Q: What does r2SCAN meta-GGA give for Sc2Co5GaB2 (space group P4/mbm)?
A: The hull distance is 0.0 meV/atom, the E_coh is 5.16 eV/atom, the density of states at the Fermi level is 0.22 per eV per atom, the bare Sommerfeld coefficient is 5.3 mJ/(mol K²) and the ρ is 7.13 g cm⁻³.